Simulation summary

[r2SCAN with HSE06 band edges] Ag₂CdSiSe₂S₂ [C2], Ni substitutional on Cd (Ni_Cd): full width at half maximum of the emission band at room temperature for hole capture at charge -1 = 0.32 eV